First-principles data

FeV2S4 (space group C2/m, no. 12) | r2SCAN | largest atomic magnetic moment 3.34 Bohr magnetons | magnetization 0.00 T | modulus of the electron spin polarization P(E_F) 100 % | E(lowest non-FM order) − E(FM) -54 meV per magnetic atom
V3Mn4Ga (space group R-3m, no. 166) | r2SCAN | largest atomic magnetic moment 3.09 Bohr magnetons | magnetization 0.53 T | modulus of the electron spin polarization P(E_F) 15 %